Computed values

Formula & Symmetry & Method & Result & experiment \\
\hline
tantalum hafnium carbide Ta$_{3}$HfC$_{4}$ & P4/mmm & DFT-PBEsol & bulk modulus 322 GPa & - \\
radium palladium hydride RaPdH$_{2}$ & P4/mmm & r²SCAN+rVV10 & ρ$_{calc}$ 8.60 g/cm3; energy relative to competing phases 50 meV per atom; cohesive energy E$_{c}$ 3.18 eV atom⁻¹; Fermi-level density of states 0.19 per eV per atom & - \\
lithium aluminum chloride LiAlCl$_{4}$ & I-4 & r²SCAN+rVV10 & ρ$_{calc}$ 1.96 g/cm3; energy relative to competing phases 5 meV per atom & - \\
intermetallic Nb$_{3}$Rh & Cmmm & DFT (r2SCAN) & net magnetization 0.00 μB per atom & - \\
rock-salt AgCl & Fm-3m & DFT (r2SCAN) & ΔH$_{f}$ -0.62 eV atom⁻¹ & formation enthalpy -127 kJ/mol (298.15 K) \\
lutetium chromium oxide Lu$_{7}$Cr$_{5}$O$_{18}$ & P2$_{1}$/m & r²SCAN+U & ρ$_{calc}$ 8.89 g/cm3; energy relative to competing phases 43 meV per atom & - \\
orthorhombic NaCo₃O₆ & Cmcm & r²SCAN+U & maximum atomic magnetic moment μ$_{max}$ 1.04 μ_B; μ_0M_s 0.00 T; min(E$_{non}$-FM) − E$_{FM}$ -17 meV per magnetic atom & - \\
gadolinium molybdenum oxide Gd$_{2}$MoO$_{6}$ & P-1 & DFT-PBE & average volume per atom 13.3 A^3/atom & - \\